With r2SCAN, we obtain for Ti6PdGaN2 (space group Fm-3m) a magnetisation of 0.14 T and a spin polarisation at Fermi level of 55 %. With r2SCAN, we obtain for ZrCu3Cs2F12 (space group P21/m, monoclinic) a magnetisation of 0.041 T. With r2SCAN, we obtain for ZnFe5O8 (space group F-43m) a magnetisation of 1.10 T and a spin polarisation at Fermi level of -100 %. In experiments on Zn0.5Fe2.5O4 (alloy, spinel, Fd-3m), the saturation moment per atom is 0.829 μB. Calculations on Li2PaCoH8 (space group P2/m) with r2SCAN yield a magnetisation of 0.24 T and a spin polarisation at Fermi level of 80 %.